DFT results

amorphous MgAl2O4, holes trapped by the film itself, mean over sites; HSE06 (remark: this method failed its lab check; a learned potential made the glass); effective correlation energy U_eff at q = +1 -0.11 eV
SrGa2GeSiO8 (space group #15); GW (G0W0 from r²SCAN); calculated electronic band gap 6.64 eV
CaZn2Sb2 (space group #164); r2SCAN; ρ 5.40 g/cm³; energy above the convex hull of competing phases -43 meV atom⁻¹; cohesion energy 2.59 eV atom⁻¹
ScNi2Sn (space group #194); r2SCAN; imaginary part of the dielectric constant due to interband transitions at 3 eV 15; imaginary part of the dielectric constant due to interband transitions at 5 eV 12